crystal; functional; remark; result
F-43m GaP(110) on R-3c Ga2O3(01-12); r2SCAN+rVV10; -; "separation work 0.870 J/m2; shortest interatomic distance across the interface 1.67 Å; interface dipole potential 0.727 eV"
orthorhombic BaPd(010) on an emplectite BiCuS2(001) substrate; r2SCAN+rVV10; this method failed a lab check: work of separation; separation work 1.45 J/m2
A15 W(100) on a H-phase Ti2AlN(0001) substrate; r2SCAN+rVV10; -; "separation work 5.62 J/m2; shortest interatomic distance across the interface 2.70 Å; work function of the film minus that of the substrate 0.23 eV"
tetragonal ZnSnP2(101) on a tetragonal ZnSiAs2(101) substrate, fit 2; r2SCAN+rVV10; -; "separation work 1.95 J/m2; shortest interatomic distance across the interface 2.26 Å; interface dipole energy 0.03 eV"